First-principles data

According to phonons at Γ and the response to a field (r²SCAN+rVV10), Ag₂ZnGeTe₄ (space group I-4) (temperature: 300, bands: hse06, carriers: electrons, doping: 19) has an ε_static as supplied to AMSET of 13.7 and an effective polar-mode energy E_po of 19 meV. At the phonons at Γ and the response to a field (r²SCAN+rVV10) level, beta-NaFeO2-type MgSiN₂ shows an ε_static as supplied to AMSET of 8.2 and an effective polar-mode energy E_po of 103 meV.